Li2O (lithia) (Fm-3m, #225) / DFT (PBEsol) / unit-cell volume: 95.88 Å³ / number of formula units Z: 4
TiTaNb4N6 (P3m1, #156) / DFT (PBE) / unit cell volume: 129.1 Å³ / number of formula units Z: 1
NaCuSe (P4/nmm, #129) / RPBE / conventional cell volume (Z = 2): 124.1 Å³
Cd2SeTe (R-3m) / DFT (PBE) / unit cell volume (hexagonal axes): 314.9 Å³ / number of formula units Z: 3 / volume per atom: 26.24 Å³